DFT results

Compound	Space group	Method	Result
SnGa₄Mg₇Ag₄Se₁₆	P1	HSEsol	unit cell volume (32 atoms) 812.2 Å³; volume per atom 25.38 Å³
Al₂Ir₂FeMnZr₂	P-4m2	GGA-PBEsol	volume of the unit cell 117.2 Å³; number of formula units Z 1
Sn₅Se₄Te	Immm	PET-OMat-S (machine-learned potential)	unit cell volume 575.9 Å³; number of formula units Z 2
BNbO₄	F-43m	r²SCAN	unit cell volume (24 atoms) 438.5 Å³; volume per atom 18.27 Å³
In2TiTa2S6	C2/m	r²SCAN	cell volume V 493.0 Å³; number of atoms in the cell 22
Y₄SiAs₂Se	I-4m2	GGA-PBEsol	unit cell volume (16 atoms) 377.9 Å³
WHf₃N₆	R3	r²SCAN	unit cell volume (hexagonal axes) 736.2 Å³; number of formula units Z 6
IrMoVTa	F-43m	SCAN	unit-cell volume 238.6 Å³; number of formula units Z 4
K2[B(OH)3](C4H2O4)	P212121	r²SCAN	unit cell volume 885.4 Å³; number of atoms in the cell 76; volume per atom 11.65 Å³
rock-salt mercury sulfide	Fm-3m	GGA-PBEsol	volume of the unit cell 163.1 Å³; number of formula units Z 4; volume per atom 20.39 Å³
SnIn₂ZnAs₄	I-4	r2SCAN+rVV10	conventional cell volume (16 atoms) 424.2 Å³
RaAg2S2	I41/amd	r2SCAN+rVV10	unit cell volume (Z = 4) 556.6 Å³
Bi₃AuGa₂	P6/mmm	GGA-PBE	cell volume (Z = 1) 159.7 Å³; volume per atom 26.61 Å³
titanium nitride	P-62m	r²SCAN	cell volume V 63.09 Å³; number of atoms in the cell 6
FeCsOSe	C2/m	r²SCAN	unit-cell volume (Z = 4) 445.3 Å³
anti-CdI2-type dititanium oxide	-	GGA-PBE	unit cell volume (Z = 1) 36.97 Å³
TiZr₂C₃	Immm	MS-B86bl	unit cell volume (Z = 2) 146.2 Å³
Fe2PtPd2Ni3	Pmm2	PET-OMat-S (machine-learned potential)	cell volume V (Z = 1) 103.4 Å³
C₁₂H₁₆ZnN₂S₈	C2/m	PET-OMAD-S+D3(BJ) (machine-learned potential)	volume of the unit cell (78 atoms) 952.4 Å³
TcMo₂Ba₄O₁₂	P6₃mc	r2SCAN+U	unit cell volume 536.9 Å³; number of atoms in the cell 38; volume per atom 14.13 Å³
SnPbAuCl7	P1	PET-MAD-S 1.6 (machine-learned potential)	cell volume V (10 atoms) 280.5 Å³
Zn₃CdSe₄	Pmm2	DFT-LDA	unit cell volume 183.9 Å³; number of formula units Z 1; volume per atom 22.98 Å³
Al₂MnSi	P4₂/mnm	r²SCAN	unit-cell volume 241.9 Å³; number of atoms in the cell 16
In₄PtLi	I422	GGA-PBE	cell volume (Z = 2) 253.8 Å³